DFT results

* PrMo2Si2C in P4/mmm: r²SCAN volume of the conventional unit cell 97.02 Å³, number of formula units Z 1, volume per atom 16.17 Å³